Mobile holes (h⁺) in ScInS3 (Cmc2_1, no. 36) was studied in r2SCAN+SOC, where its Seebeck coefficient (1e+18 cm⁻³ doping, 900 K) equals 628 uV/K, its Seebeck coefficient (1e+19 cm⁻³ doping, 900 K) equals 430 uV/K, its Seebeck coefficient (1e+20 cm⁻³ doping, 900 K) equals 239 uV/K and its Seebeck coefficient (1e+21 cm⁻³ doping, 900 K) equals 99 uV/K. Within HSE06+SOC, mobile holes (h⁺) in YAgF4 (P4/mmm, no. 123) (remark: The holes are so heavy that they may hop rather than move in bands, which the calculation assumes) is found to have a Seebeck coefficient (1e+18 cm⁻³ doping, 900 K) of 909 uV/K, a Seebeck coefficient (1e+19 cm⁻³ doping, 900 K) of 710 uV/K, a Seebeck coefficient (1e+20 cm⁻³ doping, 900 K) of 512 uV/K and a Seebeck coefficient (1e+21 cm⁻³ doping, 900 K) of 312 uV/K. Conduction electrons in BiIn2GaS6 (P2_1/m, no. 11) was studied in HSE06+SOC, where its Seebeck coefficient (1e+18 cm⁻³ doping, 900 K) equals -644 uV/K, its Seebeck coefficient (1e+19 cm⁻³ doping, 900 K) equals -446 uV/K, its Seebeck coefficient (1e+20 cm⁻³ doping, 900 K) equals -252 uV/K and its Seebeck coefficient (1e+21 cm⁻³ doping, 900 K) equals -95 uV/K. Within r2SCAN+SOC, conduction electrons in BiMgO(AsO4) (P-1, no. 2) is found to have a Seebeck coefficient (1e+18 cm⁻³ doping, 900 K) of -750 uV/K, a Seebeck coefficient (1e+19 cm⁻³ doping, 900 K) of -552 uV/K, a Seebeck coefficient (1e+20 cm⁻³ doping, 900 K) of -354 uV/K and a Seebeck coefficient (1e+21 cm⁻³ doping, 900 K) of -156 uV/K. Within HSE06+SOC, mobile holes (h⁺) in Mg3Se2S (Immm, no. 71) is found to have a Seebeck coefficient (1e+18 cm⁻³ doping, 900 K) of 720 uV/K, a Seebeck coefficient (1e+19 cm⁻³ doping, 900 K) of 522 uV/K, a Seebeck coefficient (1e+20 cm⁻³ doping, 900 K) of 326 uV/K and a Seebeck coefficient (1e+21 cm⁻³ doping, 900 K) of 151 uV/K. Within HSE06+SOC, conduction electrons in Ca4SnS5 (I4, no. 79) is found to have a Seebeck coefficient (1e+18 cm⁻³ doping, 900 K) of -720 uV/K, a Seebeck coefficient (1e+19 cm⁻³ doping, 900 K) of -522 uV/K, a Seebeck coefficient (1e+20 cm⁻³ doping, 900 K) of -324 uV/K and a Seebeck coefficient (1e+21 cm⁻³ doping, 900 K) of -123 uV/K. Within r2SCAN+SOC, mobile holes (h⁺) in Ba2MgAsP (Cmc2_1, no. 36) is found to have a Seebeck coefficient (1e+18 cm⁻³ doping, 900 K) of 682 uV/K, a Seebeck coefficient (1e+19 cm⁻³ doping, 900 K) of 490 uV/K, a Seebeck coefficient (1e+20 cm⁻³ doping, 900 K) of 299 uV/K and a Seebeck coefficient (1e+21 cm⁻³ doping, 900 K) of 135 uV/K. Electrons in CsLiSO4 (Pnma) was studied in HSE06+SOC, where its Seebeck coefficient (1e+18 cm⁻³ doping, 900 K) equals -550 uV/K, its Seebeck coefficient (1e+19 cm⁻³ doping, 900 K) equals -353 uV/K and its Seebeck coefficient (1e+20 cm⁻³ doping, 900 K) equals -170 uV/K. Conduction electrons in orthorhombic Sc2Mo3O12 was studied in HSE, where its Seebeck coefficient (1e+18 cm⁻³ doping, 900 K) equals -734 uV/K, its Seebeck coefficient (1e+19 cm⁻³ doping, 900 K) equals -536 uV/K, its Seebeck coefficient (1e+20 cm⁻³ doping, 900 K) equals -338 uV/K and its Seebeck coefficient (1e+21 cm⁻³ doping, 900 K) equals -148 uV/K. Within HSE06+SOC, conduction electrons in HgSnS (P3m1, no. 156) is found to have a Seebeck coefficient (1e+18 cm⁻³ doping, 900 K) of -165 uV/K, a Seebeck coefficient (1e+19 cm⁻³ doping, 900 K) of -369 uV/K, a Seebeck coefficient (1e+20 cm⁻³ doping, 900 K) of -231 uV/K and a Seebeck coefficient (1e+21 cm⁻³ doping, 900 K) of -94 uV/K. Conduction electrons in Na2UF8 (I4/mmm, no. 139) was studied in r2SCAN+SOC (remark: The electrons are so heavy that they may hop rather than move in bands, which the calculation assumes), where its Seebeck coefficient (1e+18 cm⁻³ doping, 900 K) equals -886 uV/K, its Seebeck coefficient (1e+19 cm⁻³ doping, 900 K) equals -688 uV/K, its Seebeck coefficient (1e+20 cm⁻³ doping, 900 K) equals -489 uV/K and its Seebeck coefficient (1e+21 cm⁻³ doping, 900 K) equals -288 uV/K. Within r2SCAN+SOC, electrons in YAgSi (P-62m) (remark: The undoped crystal's own electrons and holes change the coefficient by 10 μV/K or more up to 10²⁰ per cm³ at 300 K, up to 10²¹ at 600 K and up to 10²¹ at 900 K, and the second set's often at heavier doping and lower temperature too. Those values hang on the overlap, and on giving electrons and holes the same relaxation time. r2SCAN can close a real gap. HSE06 gives these bands no gap) is found to have a Seebeck coefficient (1e+18 cm⁻³ doping, 900 K) of -5 uV/K, a Seebeck coefficient (1e+19 cm⁻³ doping, 900 K) of -6 uV/K, a Seebeck coefficient (1e+20 cm⁻³ doping, 900 K) of -12 uV/K and a Seebeck coefficient (1e+21 cm⁻³ doping, 900 K) of -38 uV/K. Within r2SCAN+SOC, mobile holes (h⁺) in Hf2Pt2GaSb (I-42d, no. 122) (remark: The undoped crystal's own electrons and holes change the coefficient by 10 μV/K or more up to 10¹⁸ per cm³ at 900 K, and the second set's often at heavier doping and lower temperature too. Those values hang on the gap, and on giving electrons and holes the same relaxation time. HSE06 gives these bands a gap of 1.20 eV) is found to have a Seebeck coefficient (1e+18 cm⁻³ doping, 900 K) of 481 uV/K, a Seebeck coefficient (1e+19 cm⁻³ doping, 900 K) of 483 uV/K, a Seebeck coefficient (1e+20 cm⁻³ doping, 900 K) of 290 uV/K and a Seebeck coefficient (1e+21 cm⁻³ doping, 900 K) of 116 uV/K. Mobile holes (h⁺) in BaAg2GeSe3S (P1, no. 1) was studied in r2SCAN+SOC (remark: The undoped crystal's own electrons and holes change the coefficient by 10 μV/K or more up to 10¹⁹ per cm³ at 900 K, and the second set's often at heavier doping and lower temperature too. Those values hang on the gap, and on giving electrons and holes the same relaxation time. r2SCAN usually makes a gap too narrow. HSE06 gives these bands a gap of 1.13 eV), where its Seebeck coefficient (1e+18 cm⁻³ doping, 900 K) equals 188 uV/K, its Seebeck coefficient (1e+19 cm⁻³ doping, 900 K) equals 322 uV/K and its Seebeck coefficient (1e+20 cm⁻³ doping, 900 K) equals 154 uV/K. Within r2SCAN+SOC, holes in K2MgF4 (I4/mmm) (remark: The holes are so heavy that they may hop rather than move in bands, which the calculation assumes) is found to have a Seebeck coefficient (1e+18 cm⁻³ doping, 900 K) of 949 uV/K, a Seebeck coefficient (1e+19 cm⁻³ doping, 900 K) of 751 uV/K, a Seebeck coefficient (1e+20 cm⁻³ doping, 900 K) of 553 uV/K and a Seebeck coefficient (1e+21 cm⁻³ doping, 900 K) of 357 uV/K. Mobile holes (h⁺) in KScS2 (R-3m, no. 166) was studied in HSE06+SOC, where its Seebeck coefficient (1e+18 cm⁻³ doping, 900 K) equals 687 uV/K, its Seebeck coefficient (1e+19 cm⁻³ doping, 900 K) equals 489 uV/K, its Seebeck coefficient (1e+20 cm⁻³ doping, 900 K) equals 294 uV/K and its Seebeck coefficient (1e+21 cm⁻³ doping, 900 K) equals 115 uV/K.